Crystal  Symmetry  Method  Result
Sr2YPdO6  Fm-3m  r²SCAN  mean Sr Bader volume 17.4 Å^3; mean Y Bader volume 11.2 Å^3; mean Pd Bader volume 9.8 Å^3; mean O Bader volume 13.8 Å^3
triclinic C$_{20}$H$_{14}$F$_4$O$_4$  P-1  HSE  computed VBM–CBM gap 3.42 eV
trigonal InAl$_2$SbAs$_2$  P3m1  r²SCAN  K$_0$ 62 GPa
monoclinic CoNi$_4$Ru  C2/m  r²SCAN  ρλ along the worst axis 14.4 ×10⁻¹⁶ Ω m²; current spin polarization 34 %